Simulation summary

crystal; space group; lab value; theory; result
TiRh2Pt; P4/mmm; -; r2SCAN; "energy above hull (E_hull) 0.0 meV atom⁻¹; E_coh 6.13 eV per atom; electronic density of states at the Fermi level N(E_F) 0.52 per eV per atom; Sommerfeld constant without mass enhancement 4.92 mJ/(mol K²); ρ 13.08 g/cc; heat of formation with spin-orbit effects included -0.814 eV per atom"
Ni3Pt3Ga2; Pmmm; -; r2SCAN; "energy above hull (E_hull) 14 meV atom⁻¹; E_coh 5.00 eV per atom; electronic density of states at the Fermi level N(E_F) 0.45 per eV per atom; Sommerfeld constant without mass enhancement 8.48 mJ/(mol K²); ρ 14.2 g/cc; heat of formation with spin-orbit effects included -0.401 eV per atom"
La6AgAl5; Cmmm; -; r2SCAN; "energy above hull (E_hull) 87 meV atom⁻¹; E_coh 4.05 eV per atom; electronic density of states at the Fermi level N(E_F) 0.83 per eV per atom; Sommerfeld constant without mass enhancement 23.5 mJ/(mol K²); ρ 5.32 g/cc"
MgRu2Sn; Fm-3m; -; r2SCAN; "energy above hull (E_hull) 41 meV atom⁻¹; E_coh 4.51 eV per atom; electronic density of states at the Fermi level N(E_F) 0.84 per eV per atom; Sommerfeld constant without mass enhancement 7.92 mJ/(mol K²); ρ 9.22 g/cc; heat of formation with spin-orbit effects included -0.118 eV per atom"
Ce6Mg23Sb; Fm-3m; -; r2SCAN; "energy above hull (E_hull) 0.0 meV atom⁻¹; E_coh 2.36 eV per atom; electronic density of states at the Fermi level N(E_F) 0.71 per eV per atom; Sommerfeld constant without mass enhancement 50.1 mJ/(mol K²); ρ 3.23 g/cc"
Fe2P-type Pd2Si; -; Sommerfeld coefficient = 1.659 mJ/(mol K²) (low-temperature specific heat), density = 9.46 g/cm³ (hexagonal, large cell); r2SCAN; "energy above hull (E_hull) 0.0 meV atom⁻¹; E_coh 4.97 eV per atom; electronic density of states at the Fermi level N(E_F) 0.19 per eV per atom; Sommerfeld constant without mass enhancement 1.38 mJ/(mol K²); ρ 9.45 g/cc"
ZnGa4Al2; P21/m; -; r2SCAN; "energy above hull (E_hull) 121 meV atom⁻¹; E_coh 2.74 eV per atom; electronic density of states at the Fermi level N(E_F) 0.35 per eV per atom; Sommerfeld constant without mass enhancement 5.74 mJ/(mol K²); ρ 5.38 g/cc"
Sc5RuPd4; P4/mmm; -; r2SCAN; "energy above hull (E_hull) 4 meV atom⁻¹; E_coh 5.16 eV per atom; electronic density of states at the Fermi level N(E_F) 0.49 per eV per atom; Sommerfeld constant without mass enhancement 11.6 mJ/(mol K²); ρ 7.12 g/cc"
Ca2Pt3AuSn4; P-4m2; -; r2SCAN; "energy above hull (E_hull) 60 meV atom⁻¹; E_coh 4.49 eV per atom; electronic density of states at the Fermi level N(E_F) 0.38 per eV per atom; Sommerfeld constant without mass enhancement 9.0 mJ/(mol K²); ρ 9.76 g/cc; heat of formation with spin-orbit effects included -0.705 eV per atom"
ScPd2Ge; Cmcm; -; r2SCAN; "energy above hull (E_hull) 28 meV atom⁻¹; E_coh 4.88 eV per atom; electronic density of states at the Fermi level N(E_F) 0.39 per eV per atom; Sommerfeld constant without mass enhancement 3.68 mJ/(mol K²); ρ 8.28 g/cc"
YTa2Fe3; P4/mmm; -; r2SCAN; "energy above hull (E_hull) 140 meV atom⁻¹; E_coh 5.61 eV per atom; electronic density of states at the Fermi level N(E_F) 0.43 per eV per atom; Sommerfeld constant without mass enhancement 6.00 mJ/(mol K²); ρ 10.86 g/cc; heat of formation with spin-orbit effects included 0.058 eV per atom"
Fe3Rh4Sn; P4/mmm; -; r2SCAN; "energy above hull (E_hull) 34 meV atom⁻¹; E_coh 5.15 eV per atom; electronic density of states at the Fermi level N(E_F) 0.35 per eV per atom; Sommerfeld constant without mass enhancement 6.64 mJ/(mol K²); ρ 10.29 g/cc; heat of formation with spin-orbit effects included -0.272 eV per atom"
Mg4Pt5Ga; P4/mmm; -; r2SCAN; "energy above hull (E_hull) 30 meV atom⁻¹; E_coh 4.66 eV per atom; electronic density of states at the Fermi level N(E_F) 0.27 per eV per atom; Sommerfeld constant without mass enhancement 6.4 mJ/(mol K²); ρ 12.36 g/cc; heat of formation with spin-orbit effects included -0.816 eV per atom"
Zr2CuAs3; P-4m2; -; r2SCAN; "energy above hull (E_hull) 111 meV atom⁻¹; E_coh 4.79 eV per atom; electronic density of states at the Fermi level N(E_F) 0.29 per eV per atom; Sommerfeld constant without mass enhancement 4.08 mJ/(mol K²); ρ 7.06 g/cc"
TiTa2W2Mo4; C2/m; -; r2SCAN; "energy above hull (E_hull) 29 meV atom⁻¹; E_coh 6.70 eV per atom; electronic density of states at the Fermi level N(E_F) 0.50 per eV per atom; Sommerfeld constant without mass enhancement 10.62 mJ/(mol K²); ρ 13.26 g/cc; heat of formation with spin-orbit effects included -0.134 eV per atom"
BaCoZn2Ga; P4/mmm; -; r2SCAN; "energy above hull (E_hull) 95 meV atom⁻¹; E_coh 2.72 eV per atom; electronic density of states at the Fermi level N(E_F) 0.28 per eV per atom; Sommerfeld constant without mass enhancement 3.35 mJ/(mol K²); ρ 6.28 g/cc"